Simulation summary

1. V4Co4Zn3Cu [I4mm]: PBEsol unit-cell volume 283.3 Å³, number of atoms in the cell 24
2. tetragonal neodymium vanadate: PBE0 cell volume 347.3 Å³, number of formula units Z 4
3. monoclinic Sr$_{2}$MgO$_{2}$I$_{2}$ [C2/m]: HSE06 conventional cell volume (Z = 2) 353.9 Å³
4. orthorhombic Sc$_{3}$CuN [Imma]: r²SCAN unit cell volume (Z = 4) 325.4 Å³, volume per atom 16.27 Å³
5. rhombohedral Hf$_{7}$Ni$_{6}$ [R$\bar{3}$m]: PBEsol unit-cell volume (hexagonal axes) 608.7 Å³, number of formula units Z 3
6. half-Heusler MgPtSb: r²SCAN conventional cell volume (12 atoms) 248.9 Å³
7. tetragonal Zr$_{5}$Zn$_{4}$Ga [P4/mmm]: r²SCAN unit cell volume (10 atoms) 184.5 Å³
8. tetragonal Mg$_{2}$ZrTiO$_{6}$ [I4mm]: r²SCAN volume of the unit cell 269.9 Å³, number of atoms in the cell 20, volume per atom 13.50 Å³
9. hexagonal ErV$_{2}$ [P6/mmm]: MACE-MPA-0 (machine-learned potential) (remark: doubtful: it relaxed to a cell whose proportions differ from the given one's by over 8%) unit-cell volume (3 atoms) 55.76 Å³
10. Ta2W3Mo4 [P-3m1]: PET-OMat-S (machine-learned potential) volume of the conventional unit cell 147.2 Å³, number of atoms in the cell 9
11. cubic V$_{4}$Co$_{3}$Ru [Im$\bar{3}$m]: r²SCAN unit-cell volume (16 atoms) 198.9 Å³
12. HgZnF4 [I41/amd]: SevenNet-0 (machine-learned potential) volume of the unit cell 304.0 Å³, number of formula units Z 4